First-principles data

Na3Cr3TiS8 [No. 166] by r²SCAN -> Curie Weiss temperature 11 K
NaY2IrO6 [No. 14] by r²SCAN -> Curie Weiss temperature -1.9 K
Ba2SrRhO6 [C2/m] by r²SCAN -> Curie Weiss temperature -143 K
Cs2MnO4 [No. 62] by r2SCAN+U -> Curie Weiss temperature 1.6 K